At the Boltzmann equation in the hybrid HSE06, with Ba's mass set to 60 level, BaPo [Fm-3m] (temperature: 300, mass of: Ba, mass: 60.0) shows an off-diagonal share of the phonon thermal conductivity at 300 K in an HSE06 BTE calculation with the mass of one atomic species changed of 0.99 %, a relative contribution of four-phonon processes to the scattering of heat-carrying modes at 300 K, from the HSE06 Boltzmann transport equation with the atomic mass of one element modified of 11.6 %, a κL-weighted median phonon MFP at 300 K (HSE06 BTE, one element's atomic mass modified) of 55.9 nm, a lattice thermal conductivity along the a axis at 300 K from the Boltzmann transport equation using HSE06, with the mass of one element altered of 4.14 W/(m·K), a BTE-calculated LTC along the b axis at 300 K using the HSE06 hybrid functional with one element assigned a different mass of 4.14 W/(m·K) and a HSE06 phonon thermal conductivity in the c direction at 300 K from the Boltzmann transport equation with the mass of one atomic species changed of 4.14 W/(m·K). At the Boltzmann equation in the hybrid HSE06, with B's mass set to 69.7 level, Cu2GaBS4 [I-4, No. 82] (temperature: 300, mass of: B, mass: 69.7) shows an off-diagonal share of the phonon thermal conductivity at 300 K in an HSE06 BTE calculation with the mass of one atomic species changed of 2.36 %, a relative contribution of four-phonon processes to the scattering of heat-carrying modes at 300 K, from the HSE06 Boltzmann transport equation with the atomic mass of one element modified of 8.8 %, a κL-weighted median phonon MFP at 300 K (HSE06 BTE, one element's atomic mass modified) of 102.8 nm, a lattice thermal conductivity along the a axis at 300 K from the Boltzmann transport equation using HSE06, with the mass of one element altered of 5.94 W/(m·K), a BTE-calculated LTC along the b axis at 300 K using the HSE06 hybrid functional with one element assigned a different mass of 5.94 W/(m·K) and a HSE06 phonon thermal conductivity in the c direction at 300 K from the Boltzmann transport equation with the mass of one atomic species changed of 6.57 W/(m·K).